Calculated properties

We ran DFT-HSE06 on MgCdHg8S8Se2 (C2) (remark: doubtful: it includes the strain energy of another functional's geometry) and found that its energy of mixing ΔE$_{mix}$ (reference states: MgHg$_{4}$S$_{4}$Se and CdHg$_{4}$S$_{4}$Se, both in space group Imm2) is 0.252 meV per atom.